Computed values

Calculations on Cd$_3$SSe$_2$ (Cmc2$_1$) with r²SCAN+rVV10 yield a net magnetic moment of 0.00 μB per formula unit.
With PBEsol, we obtain for AlCo$_6$Fe$_5$ (C2/m) (remark: another spin order may be lower) a net magnetic moment of 23.02 μB per formula unit.
Calculations on Al$_4$Ir$_3$Rh (I4/mmm) with r2SCAN yield a net moment of 0.00 μB/formula unit.
Calculations on CoFe$_2$Rh (Fm$\bar{3}$m) with r2SCAN yield a net magnetic moment of 9.26 μB/formula unit.
Calculations on Ca$_2$CdSe$_3$ (P3m1) with r²SCAN+rVV10 yield a magnetic moment of 0.00 μB per formula unit.
With HSE06, we obtain for CdHgO$_2$ (P4$_1$22) a magnetic moment of 0.00 μB/formula unit.
Calculations on BiNiO$_5$Ti (P$\bar{1}$) with r2SCAN (remark: another spin order may be lower) yield a net magnetic moment of 1.00 μB per formula unit.
Calculations on Ca2Bi (P4/nmm) with r²SCAN+rVV10 yield a net magnetic moment of 1.0 μB/formula unit.
With B3LYP, we obtain for Al$_7$Cu$_8$GaO$_{16}$ (R$\bar{3}$m) a net magnetic moment of 0.00 μB/formula unit.
With LAK, we obtain for L12 Ni$_3$Pd a total magnetic moment of 2.93 μB per formula unit.
With r2SCAN, we obtain for YMnNi4 (Cmmm) a total magnetic moment per formula unit of 4.83 Bohr magnetons.
Calculations on Ag$_3$Co$_2$Ru$_3$ (Amm2) with HSE03 (remark: another spin order may be lower) yield a M$_{tot}$ of 9.24 μB per formula unit.